Simulation summary

Crystal & Space group & System & Method & Energy cost of swapping two nearby atoms [eV] \\
\hline
Cu3AsSe4 & I-42m & As and Cu on each other's sites, charge: 0 & r²SCAN & 1.18 \\